When the strontium manganese arsenide SrMnAs2 (space group No. 129) is calculated with r²SCAN, the L* value is 63, the CIELAB a* (+ red, − green) is 0.00, the b* (CIELAB color) is 0.00 and the CIELAB chroma C* is 0.00.